DFT results

WZrGe$_2$ in No. 187
functional: vdW-DF3-opt2
unit cell volume: 69.41 Å³
number of atoms in the cell: 4

AgGaTe2 in P1
functional: PET-MAD-S 1.6 (machine-learned potential)
unit cell volume (8 atoms): 257.6 Å³
volume per atom: 32.20 Å³

VW$_3$Se$_5$Te$_3$ in No. 156
functional: rVV10
unit cell volume: 278.6 Å³
number of atoms in the cell: 12

TiMo2Si2C5 in R3m
functional: HSE06
unit cell volume (hexagonal axes): 349.3 Å³
number of atoms in the cell: 30

TlCdInI$_6$ in No. 149
functional: PBEsol
unit cell volume: 365.6 Å³
number of formula units Z: 1
volume per atom: 40.62 Å³

Mn$_6$N$_5$ in No. 12
functional: r²SCAN
unit cell volume: 215.6 Å³
number of atoms in the cell: 22

monoclinic Hf2TiMoO8 in C2/m
functional: r²SCAN
unit cell volume (Z = 2): 280.7 Å³
volume per atom: 11.70 Å³

half-Heusler YNiBi in No. 216
functional: vdW-DF2
unit cell volume: 298.6 Å³
number of formula units Z: 4

RbPbF3 in P213
functional: r²SCAN
unit cell volume (Z = 4): 447.2 Å³
volume per atom: 22.36 Å³

FeCo2As3 in Pnma
functional: r²SCAN
unit cell volume (Z = 4): 321.6 Å³

Co8Ru in I4/mmm
functional: HSE06
unit cell volume: 211.5 Å³
number of formula units Z: 2

Sr$_2$YTaO$_6$ in No. 87
functional: r²SCAN
unit cell volume: 283.5 Å³
number of atoms in the cell: 20

Ca$_8$Zn$_3$Ag in No. 89
functional: PBEsol
unit cell volume: 356.6 Å³
number of atoms in the cell: 12
volume per atom: 29.72 Å³

Hf$_2$Tl$_2$B in No. 164
functional: r²SCAN
unit cell volume (Z = 1): 102.0 Å³

CsPbF$_3$ in No. 161
functional: TPSS
unit cell volume (hexagonal axes): 687.3 Å³
number of atoms in the cell: 30

Sr$_2$Se$_3$ in No. 109
functional: HSE06
unit cell volume (Z = 4): 568.9 Å³

CaEr2O4 in Fd-3m
functional: r²SCAN
unit cell volume (56 atoms): 856.8 Å³

Sc$_4$PNS$_2$ in No. 10
functional: r²SCAN
unit cell volume (8 atoms): 131.0 Å³

TiCl$_4$ in No. 14
functional: r²SCANh
unit cell volume (20 atoms): 640.4 Å³

NbVO4 in Cmmm
functional: CHGNet 0.3.0 (machine-learned potential)
unit cell volume: 138.8 Å³
number of atoms in the cell: 12

AgAlSe$_2$ in No. 156
functional: PET-OMAD-S (machine-learned potential)
unit cell volume: 83.60 Å³
number of atoms in the cell: 4

Hg$_2$Ge in No. 141
functional: PBEsol
unit cell volume (12 atoms): 270.6 Å³

Mo$_2$CSi in No. 44
functional: r²SCAN
unit cell volume (Z = 2): 95.69 Å³

LiTcO$_2$F$_4$ in No. 113
functional: r²SCAN+rVV10
unit cell volume (Z = 2): 186.2 Å³